W2CrMn3 in R-3m
functional: DFT-r2SCAN
remark: doubtful
volume of the unit cell (hexagonal axes): 234.4 Å³
number of formula units Z: 3

Ga2AlAs3 in I-4m2
functional: DFT-PBE
unit cell volume: 286.3 Å³
number of formula units Z: 2
volume per atom: 23.86 Å³

orthorhombic LaYO2I2 in No. 74
functional: SevenNet-0+D3(BJ) (machine-learned potential)
unit cell volume: 571.6 Å³
number of atoms in the cell: 24
volume per atom: 23.82 Å³

antifluorite potassium hexabromorhenate
functional: MACE-MPA-0 (machine-learned potential)
remark: not the ground state
unit cell volume: 1233 Å³
number of atoms in the cell: 36
volume per atom: 34.24 Å³